DFT results

Formula  Symmetry  System  Method  Full width at half-maximum (FWHM) of the defect-related PL band at room temperature [eV]  Huang-Rhys factor of the defect
hexagonal calcium zinc oxysulfide (CaZnOS)  P63mc  Bi on the S site  the study of a defect (r2SCAN, along one configuration coordinate)  0.46  15.8
trigonal Cd5Se4S  P3m1  Ag on the Cd site  the study of a defect (r2SCAN+rVV10, along one configuration coordinate)  0.24  8.9
monoclinic YAl7N8  Cm  Sr on the Y site  the study of a defect (r2SCAN, along one configuration coordinate)  0.57  10.7
monoclinic Pb3TiO5  P21  Sc on the Ti site  the study of a defect (r2SCAN, along one configuration coordinate)  0.57  15.7
Zn2SiO4  R-3  Ga on Si's site  the study of a defect (r2SCAN, along one configuration coordinate)  0.62  18.2
hexagonal BaGa(BO3)F2  P63/m  Cs on the Ba site  the study of a defect (r2SCAN, along one configuration coordinate)  0.84  17.7
Ca7V3N9  P21/m  Hf on V's site  the study of a defect (r2SCAN, along one configuration coordinate)  0.39  5.3